Within DFT-r2SCAN, Ti4Nb2Mn [No. 12] is found to have a cell volume V of 229.0 Å³ and a number of atoms in the cell of 14.
Within r2SCAN+rVV10, CsRbMo3Tc3Sb3Se3 [No. 11] is found to have a cell volume V of 733.3 Å³ and a number of formula units Z of 2.
Sr2CaSnO [No. 123] was studied in MACE-MPA-0+D3(BJ) (machine-learned potential), where its unit-cell volume (5 atoms) equals 125.1 Å³.
Pb2CdSSe2 [No. 107] was studied in DFT-r2SCAN, where its cell volume equals 319.1 Å³ and its number of atoms in the cell equals 12.
MoInO4 [No. 14] was studied in DFT-r2SCAN, where its cell volume V (12 atoms) equals 144.7 Å³.
Gd3HfO [No. 115] was studied in HSEsol, where its unit cell volume equals 113.9 Å³ and its number of atoms in the cell equals 5.
Within SevenNet-0 (machine-learned potential), Mg2HfIn [No. 12] is found to have a unit cell volume (8 atoms) of 171.0 Å³ and a volume per atom of 21.37 Å³.
LiCaNp2O8 [Cm] was studied in r2SCAN+U, where its unit cell volume (Z = 2) equals 329.0 Å³.
Within AM05, Al [No. 166] is found to have a conventional cell volume (hexagonal axes) of 48.27 Å³ and a number of atoms in the cell of 3.
Within DFT-r2SCAN, CuMgMnPtSe4 [No. 115] is found to have a unit cell volume (Z = 2) of 369.4 Å³.
Fe2RuCd3 [No. 123] was studied in HSEsol (remark: doubtful: the cell isn't fully relaxed), where its conventional cell volume equals 97.65 Å³ and its number of atoms in the cell equals 6.
CuSi2BN4 [No. 121] was studied in DFT-r2SCAN, where its conventional cell volume equals 135.7 Å³ and its number of formula units Z equals 2.